DFT results

RbF (rubidium fluoride) [Pm3̄m]
functional: r²SCAN
mean Bader charge (Rb): 0.88 e
mean Bader charge (F): -0.88 e